ordered Mg0.8Zn0.2O (C2/m) by Boltzmann equation in r2SCAN+rVV10 => share of the lattice thermal conductivity that is tunnelling between modes at 300 K by the Boltzmann equation in r2SCAN 4.23 %, ratio of the best direction's lattice thermal conductivity to the worst's at 300 K by the Boltzmann equation in r2SCAN 1.87, lattice thermal conductivity in its worst direction at 300 K by the Boltzmann equation in r2SCAN 12.31 W/(m K), mean width of the phonons, as a share of their frequency, at 300 K by the Boltzmann equation in r2SCAN 1.32 %, mean lattice thermal conductivity in r2SCAN with dispersion forces at 300 K 17.5 W/(m K)
lithium magnesium germanate (Pc) by Boltzmann equation in r2SCAN => share of the lattice thermal conductivity that is tunnelling between modes at 300 K by the Boltzmann equation in r2SCAN 2.31 %, ratio of the best direction's lattice thermal conductivity to the worst's at 300 K by the Boltzmann equation in r2SCAN 1.26, lattice thermal conductivity in its worst direction at 300 K by the Boltzmann equation in r2SCAN 13.69 W/(m K), mean width of the phonons, as a share of their frequency, at 300 K by the Boltzmann equation in r2SCAN 1.00 %, mean lattice thermal conductivity at 300 K by the Boltzmann equation in r2SCAN 15.08 W/(m K)
ZnPtO3 (R-3) by Boltzmann equation in r2SCAN+rVV10 => share of the lattice thermal conductivity that is tunnelling between modes at 300 K by the Boltzmann equation in r2SCAN 1.73 %, ratio of the best direction's lattice thermal conductivity to the worst's at 300 K by the Boltzmann equation in r2SCAN 1.85, lattice thermal conductivity in its worst direction at 300 K by the Boltzmann equation in r2SCAN 8.38 W/(m K), mean width of the phonons, as a share of their frequency, at 300 K by the Boltzmann equation in r2SCAN 0.97 %, mean lattice thermal conductivity at 300 K by the Boltzmann equation in r2SCAN 13.12 W/(m K)
In2VTe4 (P-3m1) by Boltzmann equation in r2SCAN+rVV10 => share of the lattice thermal conductivity that is tunnelling between modes at 300 K by the Boltzmann equation in r2SCAN 1.00 %, mean width of the phonons, as a share of their frequency, at 300 K by the Boltzmann equation in r2SCAN 1.10 %